First-principles data

Ho6O12W (R-3, rhombohedral) / r²SCAN / G-modulus: 75 GPa / Young's modulus (Y): 195 GPa
NiS2Ti6 (P-62m, hexagonal) / r²SCAN / G-modulus: 90.0 GPa / Young's modulus (Y): 226 GPa / ν: 0.26 / density: 5.23 g cm⁻³ / hydrostatic bulk modulus: 156 GPa / universal anisotropy index A^U: 0.01
NdScSn (I4/mmm, tetragonal) / r²SCAN / G-modulus: 40 GPa / Young's modulus (Y): 99 GPa
Ga4Hf5O16 (C2/m, monoclinic) / r²SCAN / G-modulus: 80 GPa / Young's modulus (Y): 209 GPa
As2O12SeTaY (Cc, monoclinic) / r²SCAN / G-modulus: 23 GPa / Young's modulus (Y): 59 GPa
Au2Ba2PSn (P-6m2, hexagonal) / r²SCAN / G-modulus: 24.8 GPa / Young's modulus (Y): 64.5 GPa / ν: 0.30 / density: 7.79 g cm⁻³ / hydrostatic bulk modulus: 51.8 GPa / universal anisotropy index A^U: 0.26
Co7Ge6Zr4 (Im-3m, cubic) / r²SCAN / G-modulus: 106 GPa / Young's modulus (Y): 262 GPa / ν: 0.23 / density: 8.32 g cm⁻³ / hydrostatic bulk modulus: 164 GPa / universal anisotropy index A^U: 0.07
Cr2SiV (P4_2/mmc, tetragonal) / r²SCAN / G-modulus: 157 GPa / Young's modulus (Y): 360 GPa / ν: 0.15 / density: 6.48 g cm⁻³ / universal anisotropy index A^U: 0.07